Crystal; Symmetry; System; experiment; Theory; Remark; Result
indium(II) selenide; C2/m; -; InSe (phase not stated): electron mass 0.143 m_e; r²SCAN+rVV10; -; mean electron effective mass 0.24 electron masses
In2GaSn3; C2/m; -; -; r2SCAN; -; "width of hyperbolic range 0.00 eV; mean interband ε2 from 800 to 2500 nm 69"
Ni3O(OH)4; P-3m1; -; -; r²SCAN+U+rVV10; -; "Neel temperature 153 K; mean field temperature 256 K; magnon bandwidth 73 meV; fastest magnon speed 3.0 km/s; slowest magnon speed 0.87 km/s"
Cr4Al; I4/m; spin polarization neglected; -; r2SCAN; -; formation energy 0.13 eV per atom
Pd8Au2Te; Immm; -; -; r2SCAN; -; volume 16.8 Å³ per atom
cubic gallium monoarsenide; -; pair made of antisite As on the Ga sublattice and antisite As on the Ga sublattice; -; r2SCAN; the host may rearrange around As_Ga–As_Ga(0); metastable transition level above valence band (+1/0) 0.51 eV
matlockite-type strontium chloride fluoride; P4/nmm; Cl vacancy; -; r²SCAN with HSE06 band edges; -; emission width at 300 K (hole capture at charge 0) 0.59 eV
Cd30SnSe21S11; Cm; Ag interstitial; -; r²SCAN+rVV10; -; "volume that one added Ag atom takes up 26.7 Å³; change of the cell's net moment with one Ag atom added 0.87 μB"